| crystal | symmetry | theory | electronic permittivity by r2SCAN | experiment |
|---|---|---|---|---|
| PtRb₂S₂ | Immm | DFT (r2SCAN) | 4.97 | - |
| In₂Zn₅S₈ | P2 | DFT (r2SCAN) | 5.56 | - |
| Ta₂Ca₂O₇ | C2/m | DFT (r2SCAN) | 3.20 | - |
| Rh₃Ga₅GeO₁₄ | R3 | DFT (r2SCAN) | 4.98 | - |
| zinc-blende GaN | F-43m | DFT (r2SCAN) | 5.50 | electronic permittivity = 5.35 (zinc blende, single crystal, 300 K) |
| Zn₄OSe₃ | P-43m | DFT (r2SCAN) | 6.62 | - |
| Ruddlesden-Popper Ti₂Ca₃O₇ | - | DFT (r2SCAN) | 4.87 | - |
| NiMgF₆ | Fm-3m | DFT (r2SCAN) | 2.59 | - |
| monoclinic TaRbO₃ | C2/m | DFT (r2SCAN) | 3.47 | - |
| Na₂CN₂ | I4/mmm | DFT (r2SCAN) | 2.21 | - |
| Ruddlesden–Popper Zr₂Ba₃O₇ | - | DFT (r2SCAN) | 4.27 | - |